Simulation summary

[HSE06] In₂GaAs₂Sb (space group P3̄m1), shear strain of +2.25% between the [0001] and [11̄00] directions: density of states within about 0.2 eV of the Fermi level = 0.435 states/eV per atom
[r2SCAN+rVV10] KNaNb₂O₆ (space group P4mm), 1/1 superlattice: reflectance at 589 nm = 17.13 %, refractive index at 589 nm = 2.412, extinction coefficient at 589 nm = 0.000, refractive index at 193 nm = 1.033, extinction coefficient at 193 nm = 1.299; vs measured: Na0.5K0.5NbO3 (alloy, Amm2): refractive index 2.247 (film, at 670 nm, in the basal plane, 298 K, waveguide refractometry)
[r2SCAN+rVV10] MoTe₂ monolayer/Rh(111): unrelaxed work of separation = 1.693 J/m², spacing = 2.404 Å, work function of the contact = 5.243 eV, change of vacuum level on adding the sheet = -0.830 eV
[r2SCAN+rVV10] CsRbGa₂I₈ (space group R3̄): calculated least direct gap = 3.16 eV, calculated band gap with spin-orbit coupling = 2.88 eV
[r2SCAN+rVV10] C₃H₅BrN₂O (space group P2₁/c): electrons per atom (filled shells, C 2p) = 2.7, band centre from the valence band top (filled shells, C 2p) = -5.45 eV, electrons per atom (filled shells, H 1s) = 0.6, band centre from the valence band top (filled shells, H 1s) = -7.36 eV, electrons per atom (filled shells, O 2p) = 4.5, band centre from the valence band top (filled shells, O 2p) = -4.79 eV
[r2SCAN] Ti₂CrGa (space group P4/mmm): plasma frequency = 3.01 eV, rms Fermi velocity = 3.69 ×10⁵ m/s, resistivity times mean free path = 20.6 ×10⁻¹⁶ Ω m², lowest plasma frequency = 1.04 eV, highest plasma frequency = 3.61 eV, resistivity times mean free path along best axis = 14.3 ×10⁻¹⁶ Ω m²
[r2SCAN] CaC₂ (space group Immm): mean Bader charge (Ca) = 1.57 e, mean Bader charge (C) = -0.79 e
[r2SCAN+rVV10] TiB(210) [Pnma]/TiSi(001) [Pnma] junction: work of separation = 3.69 J/m², shortest distance across = 2.00 Å, contact potential = 0.341 eV
[r2SCAN] La4Rh2Ga (space group Cc): elastic constant (C11) = 72.4 GPa, elastic constant (C12) = 40.0 GPa, elastic constant (C13) = 37.8 GPa, elastic constant (C22) = 76.1 GPa, elastic constant (C23) = 37.7 GPa, elastic constant (C33) = 77.1 GPa
[r2SCAN+rVV10 with HSE06 band edges] Sr₂Ge(100) [Pnma]/AlN(101̄0) [P6₃mc] heterojunction: valence offset (film less substrate) = 3.34 eV, conduction offset (film less substrate) = -1.52 eV
[r2SCAN shifted to the HSE06 gap] Mg₃PtO₂(BO₃)₂ (space group C2/m): refractive index at long wavelengths = 1.93, electronic permittivity = 3.72, refractive index at 589 nm = 1.98, birefringence at long wavelengths = 0.096, birefringence at 589 nm = 0.110, Abbe number = 25
[PBEsol] ZrAl₃ (space group C2/m), Hf replacing Zr (HfZr), sublattice concentration 1/8: substitution energy = 0.40 eV
[r2SCAN+rVV10] Pa₂Se₄Cl (space group Ima2): net spin moment (with spin-orbit coupling) = 0.86 μB per formula unit
[r2SCAN] (111̄)-oriented AgGaSeS surface (space group Cc), outermost layer S, subsurface Ga, from the bulk band edges: surface ionization energy = 5.98 eV
[r2SCAN + SOC] beta-GaS (space group P6₃/mmc), n-type carriers: Seebeck coefficient at 300 K (doping 1e+18 per cm³) = -556 μV/K, Seebeck coefficient at 300 K (doping 1e+19 per cm³) = -359 μV/K, Seebeck coefficient at 300 K (doping 1e+20 per cm³) = -169 μV/K, Seebeck coefficient at 300 K (doping 1e+21 per cm³) = -47 μV/K
[r2SCAN] C14 CaMg₂: permittivity at 633 nm (ε1) = -14, permittivity at 633 nm (ε2) = 5.2